Task: estimate the r2SCAN result for LaIrCuZn in R3m, no. 160.
Answer: interband ε2 (3 eV) 12 and interband ε2 (5 eV) 5.5

Q: What does r2SCAN give for Ca3Au2Sn2 in C2/m?
A: The interband ε2 (0.5 eV) is 23, the interband ε2 (0.75 eV) is 22, the interband ε2 (1 eV) is 17, the interband ε2 (1.25 eV) is 14, the interband ε2 (1.5 eV) is 14 and the interband ε2 (2 eV) is 19.

Q: What does r²SCAN+rVV10 give for Ba$_{2}$PdBi$_{5}$ in I4mm, no. 107?
A: The interband ε2 (0.5 eV) is 63, the interband ε2 (0.75 eV) is 61, the interband ε2 (1 eV) is 42, the interband ε2 (1.25 eV) is 27, the interband ε2 (1.5 eV) is 19 and the interband ε2 (2 eV) is 14.

Q: What does r²SCAN+rVV10 give for Ba$_{7}$Bi$_{3}$O$_{2}$ in I4/mmm, no. 139?
A: The interband ε2 (0.5 eV) is 12, the interband ε2 (0.75 eV) is 5.9, the interband ε2 (1 eV) is 2.7, the interband ε2 (1.25 eV) is 1.2, the interband ε2 (1.5 eV) is 0.95 and the interband ε2 (2 eV) is 4.8.